DFT results

Calculations on CaMgIn$_{4}$ (Immm, orthorhombic) with r2SCAN meta-GGA yield an indium 5s occupation number per atom of 1.2, an occupied In 5s band center relative to the Fermi level of -5.85 eV, an indium 5p occupation number per atom of 2.5 and an occupied In 5p band center relative to the Fermi level of -2.87 eV.

Calculations on rhombohedral MgCN$_{2}$ (01-12) grown on cubic CaO (100) with r2SCAN+rVV10 yield an interface separation energy of 0.905 J/m², a d$_{min}$ (film–substrate) of 2.14 Å and an interface dipole of 1.08 eV.

Calculations on Nb$_{2}$CN (R-3m, rhombohedral) with r2SCAN meta-GGA yield a modulus of elasticity in shear of 170 GPa and an E-modulus of 432 GPa.

With r2SCAN + SOC, we obtain for holes in PdSe$_{2}$O$_{5}$ (C2/c, monoclinic) (remark: The undoped crystal's own electrons and holes change the coefficient by 10 μV/K or more up to 10¹⁸ per cm³ at 900 K, and the second set's often at heavier doping and lower temperature too. Those values hang on the gap, and on giving electrons and holes the same relaxation time. r2SCAN usually makes a gap too narrow. HSE06 gives these bands a gap of 2.84 eV) a Seebeck coefficient at room temperature and a carrier concentration of 1e+18 cm⁻³ of 716 uV/K, a Seebeck coefficient at room temperature and a carrier concentration of 1e+19 cm⁻³ of 518 uV/K, a Seebeck coefficient at room temperature and a carrier concentration of 1e+20 cm⁻³ of 320 uV/K and a Seebeck coefficient at room temperature and a carrier concentration of 1e+21 cm⁻³ of 126 uV/K.

With PET-OMAD-S (machine-learned potential), we obtain for ordered Ta$_{0.5}$Nb$_{0.5}$Co$_{2}$Al$_{3}$ (I4/mmm, tetragonal) (+1% biaxial strain in the (100) plane, other dimensions held) a lowest zone-center optical phonon frequency (negative if imaginary) of 113.7 cm⁻¹.

With HSE06 hybrid DFT, we obtain for PbInPuBr6 (P-31c) a calculated E$_{gap}$ of 2.57 eV.

With r2SCAN+rVV10, we obtain for Ge$_{3}$As$_{2}$Se$_{6}$ (R-3m, rhombohedral) a CBM effective mass of 0.23 m_e.

Calculations on Sc$_{3}$Ni$_{3}$Al (Cmcm, orthorhombic) with r2SCAN meta-GGA yield an unscreened Drude ħω_p of 3.31 eV, a smallest principal Drude plasma energy ħω_p of 2.14 eV, a ħω of the lowest plasmon of 14.03 eV, a localised surface plasmon Q factor (−ε$_{1}$/ε$_{2}$) for 633 nm light of 0.08, a solar absorptivity of the opaque material of 40 % and a T$_{vis}$ of a 10 nm film of 27 %.

Calculations on a (100) slab of Nb$_{48}$GaSi$_{15}$ (P1, triclinic) with r2SCAN meta-GGA yield a specific surface energy of 2.51 J/m².

With r2SCAN meta-GGA, we obtain for Mg2Cu3In (Cmmm) a lowest zone-center optical phonon frequency (negative if imaginary) of 57.05 cm⁻¹.

Calculations on Y$_{2}$Cr$_{2}$C$_{3}$ (C2/m, monoclinic) with r2SCAN + SOC yield a magnetocrystalline anisotropy coefficient of 0.36 MJ/m³ and a magnetic anisotropy energy (MAE) of 0.11 meV per magnetic atom.

With r2SCAN meta-GGA, we obtain for LaFe$_{4}$Ga$_{8}$ (I4/mmm, tetragonal) a cell volume per atom of 15.4 A^3/atom.

With r2SCAN + SOC, we obtain for Fe3Al2Si4 (Cmcm) (remark: The undoped crystal's own electrons and holes change the coefficient by 10 μV/K or more up to 10²¹ per cm³ at 300 K, up to 10²¹ at 600 K and up to 10²¹ at 900 K, and the second set's often at heavier doping and lower temperature too. Those values hang on the overlap, and on giving electrons and holes the same relaxation time) a Seebeck coefficient S$_{a}$ of the undoped material at room temperature of -1 uV/K, a Seebeck coefficient S$_{a}$ of the undoped material at 600 K of 1 uV/K, a Seebeck coefficient S$_{a}$ of the undoped material at 900 K of 5 uV/K, an undoped thermopower at room temperature with ∇T along b of 14 uV/K, an undoped thermopower at 600 K with ∇T along b of 21 uV/K and an undoped thermopower at 900 K with ∇T along b of 23 uV/K.

Calculations on ordered Hf$_{0.2}$Zr$_{0.4}$Ti$_{0.4}$N (I4mm, tetragonal) with SevenNet-l3i5 (machine-learned potential) yield a G$_{VRH}$ of 129.4 GPa, a Young's modulus (Voigt–Reuss–Hill average) of 332.1 GPa, an elastic stiffness c11 of 426.5 GPa, an elastic stiffness c12 of 208.2 GPa, an elastic stiffness c13 of 138.8 GPa and an elastic stiffness c33 of 471.6 GPa.

With r2SCAN+rVV10, we obtain for CuGa$_{2}$(SeO$_{3}$)$_{4}$ (P2$_{1}$/c, monoclinic) an E$_{f}$ of -1.18 eV per atom.

Calculations on amorphous Hf35Lu34Zr31 oxide with r2SCAN+rVV10 (remark: a learned potential made the glass; this method failed its lab check; its conductivities tend to be low) yield a thermal conductivity (Allen-Feldman, 600 K) of 0.945 W/mK.

Calculations on LiAu$_{6}$In (P-6m2, hexagonal) with r2SCAN meta-GGA yield an unscreened Drude ħω_p of 6.99 eV, a smallest principal Drude plasma energy ħω_p of 6.71 eV, a localised surface plasmon Q factor (−ε$_{1}$/ε$_{2}$) for 633 nm light of 2.1, a solar absorptivity of the opaque material of 22 %, a T$_{vis}$ of a 10 nm film of 42 % and a bandwidth of hyperbolic dispersion of 0.00 eV.

With AMSET (on r2SCAN's bands), we obtain for calcium squarate (I4$_{1}$/amd, tetragonal) an electron drift mobility in the photodiode of 2.0 cm²/Vs and a mobility μ$_{p}$ of holes in the photodiode material of 1.2 cm²/Vs.

Calculations on KSbSe$_{2}$ (P-1, triclinic) with r2SCAN+rVV10 shifted to the HSE06 gap yield a refractive index at 589 nm nearly normal to the ac plane of 2.82, a refractive index n at 10° from [100] (λ = 589 nm) of 3.04 and a n(589 nm) at 16° from c of 3.78.

With r2SCAN + SOC, we obtain for MoCo$_{2}$Ir (Cmcm, orthorhombic) a local orbital moment on Co for spin quantisation along the c axis of 0.050 μB, a local orbital moment on Ir for spin quantisation along the c axis of -0.009 μB and an orbital moment μ$_{L}$ of Co for b-axis magnetisation of 0.046 μB.

Calculations on Ba$_{9}$La$_{3}$Mg$_{5}$Nb$_{7}$O$_{36}$ (Pmm2, orthorhombic) with r2SCAN meta-GGA yield an electron effective mass along the a axis of 0.51 m_e and an electron m* (∥ b) of 4.7 m_e.

With r2SCAN meta-GGA, we obtain for Zr$_{2}$AlC (R-3m, rhombohedral) a closest Zr–C contact distance of 2.30 Å and a closest Zr–Al contact distance of 3.04 Å.

Calculations on Pd$_{6}$HgTe$_{2}$ (I4mm, tetragonal) with r2SCAN+rVV10 yield a cell volume per atom of 18.7 A^3/atom.

Calculations on K$_{2}$BaSbH (P4/mmm, tetragonal) with r2SCAN+rVV10 shifted to the HSE06 gap yield a long-wavelength refractive index of 2.60, a high-frequency dielectric constant ε$_{∞}$ of 6.77, a real part of the complex refractive index at 589 nm of 2.94, a long-wavelength Δn of 0.350, a 589 nm birefringence of 0.323 and a photon energy at which the direct absorption coefficient reaches 1 μm⁻¹ of 1.25 eV.